Calculated properties

1. Sr3LaMn4O12 [P-42m]: r²SCAN+U states at the Fermi level 0.10 per eV per atom
2. Sc8PtZn2 [C2/m]: r2SCAN states at the Fermi level 0.85 per eV per atom
3. Nb6VNi [I4/mmm]: r2SCAN states at the Fermi level 0.89 per eV per atom
4. Sr2Pt3AgAs4 [P-4m2]: r2SCAN states at the Fermi level 0.27 per eV per atom
5. FeSn [Pmma]: r2SCAN states at the Fermi level 0.49 per eV per atom
6. Mg2Al3 [R-3m]: r2SCAN states at the Fermi level 0.35 per eV per atom
7. Zr5NbC6 [C2/m]: r2SCAN states at the Fermi level 0.18 per eV per atom
8. HfCoZn [Cmcm]: r2SCAN states at the Fermi level 0.46 per eV per atom
9. RbAl2Br8 [C2/m]: r²SCAN+rVV10 states at the Fermi level 0.29 per eV per atom
10. Ag5GaAl6 [C2/m]: r2SCAN states at the Fermi level 0.28 per eV per atom
11. MnCo2Al3 [P4/mmm]: r2SCAN states at the Fermi level 0.30 per eV per atom
12. Ca2Rh3Ir [P63/mmc]: r2SCAN states at the Fermi level 0.62 per eV per atom